wurtzite ZnSe (P6$_3$mc, No. 186) / MACE-MPA-0 (machine-learned potential) / cell volume V 95.23 Å³ / number of atoms in the cell 4
MgZnO2 (P-4m2) / AM05 / unit cell volume 47.44 Å³ / number of formula units Z 1
tetragonal intermetallic Sr$_2$EuAl (P4mm, No. 99) / DFT (r2SCAN) / unit cell volume 160.5 Å³ / number of formula units Z 1 / volume per atom 40.12 Å³
orthorhombic hafnium titanium nitride HfTiN (Pmn2$_1$, No. 31) / DFT (r2SCAN) / unit cell volume (Z = 2) 82.98 Å³
monoclinic cadmium mercury zinc sulfide CdHgZn$_2$S$_4$ (Cm, No. 8) / MACE-MPA-0 (machine-learned potential) / unit-cell volume 372.2 Å³ / number of formula units Z 2 / volume per atom 23.27 Å³
trigonal ZrSi$_3$O$_8$ (P3m1, No. 156) / SevenNet-l3i5+D3(BJ) (machine-learned potential) / unit cell volume (12 atoms) 241.8 Å³
tetragonal intermetallic Mo$_3$Au$_2$ (I4/mmm, No. 139) / r2SCAN+SOC / conventional cell volume 163.5 Å³ / number of atoms in the cell 10
trigonal zirconium sulfide Zr$_2$S (P$\bar{3}$m1, No. 164) / GFN1-xTB (tight binding) / volume of the conventional unit cell (Z = 1) 74.38 Å³
trigonal zirconium molybdenum nitride ZrMoN$_2$ (P312, No. 149) / optB88-vdW / unit cell volume (12 atoms) 134.5 Å³ / volume per atom 11.21 Å³
tetragonal ordered MgS$_{0.4}$Te$_{0.6}$ (I$\bar{4}$m2, No. 119) / DFT-LDA / unit cell volume 562.2 Å³ / number of atoms in the cell 20
cubic intermetallic NiRhZnAl (F$\bar{4}$3m, No. 216) / DFT (r2SCAN) / unit-cell volume 200.3 Å³ / number of formula units Z 4
monoclinic strontium niobium vanadium oxide Sr$_3$NbV$_2$O$_9$ (P2, No. 3) / r2SCAN+U / cell volume V 363.3 Å³ / number of formula units Z 2